Computed values

Formula  Space group  Functional  Result
SrCuScF6  P4mm  DFT-r2SCAN  unit cell volume (72 atoms) 1071 Å³
MoSnSe3Te  P3m1, no. 156  optB88-vdW  volume of the conventional unit cell (Z = 1) 157.0 Å³
InY3O  Pm-3m, no. 221  WC  cell volume V (5 atoms) 106.1 Å³
Hf7B4N5  R-3m, no. 166  DFT-PBE  unit cell volume (hexagonal axes) 533.3 Å³; number of atoms in the cell 48
Al16Ga16SbAs31  Fmm2, no. 42  r2SCANh  unit cell volume (256 atoms) 5857 Å³
PtRh2Co  I-4m2, no. 119  SevenNet-l3i5 (machine-learned potential)  volume of the conventional unit cell (Z = 2) 111.2 Å³; volume per atom 13.90 Å³
Zr2TaSe6  P-3m1, no. 164  r2SCAN+D3(BJ)  conventional cell volume (9 atoms) 218.2 Å³; volume per atom 24.25 Å³
BaLiOH  P4/nmm, no. 129  DFT-PBEsol  conventional cell volume (8 atoms) 113.1 Å³; volume per atom 14.14 Å³
CeTeI  Pmmn, no. 59  r2SCAN+rVV10  unit cell volume (Z = 2) 252.4 Å³; volume per atom 42.07 Å³
hcp metallic rhodium  P63/mmc, no. 194  PET-OMat-S (machine-learned potential)  volume of the unit cell (2 atoms) 28.26 Å³
NiCo3  P-6m2, no. 187  DFT (LDA)  volume of the conventional unit cell 40.06 Å³; number of atoms in the cell 4
Au2Ag3Pd5Mg2  Cm, no. 8  DFT-r2SCAN  unit-cell volume 386.8 Å³; number of formula units Z 2
SrICl  P-62m, no. 189  r2SCAN+rVV10  volume of the conventional unit cell (Z = 3) 273.7 Å³
rocksalt cadmium telluride  Fm-3m, no. 225  DFT-PBEsol  cell volume 216.8 Å³; number of formula units Z 4
Na2PdH3  P4/mmm  DFT-HSE06  volume of the conventional unit cell (Z = 2) 190.6 Å³
Mo2TiZrSi2  P4mm, no. 99  revTPSS  cell volume 96.77 Å³; number of atoms in the cell 6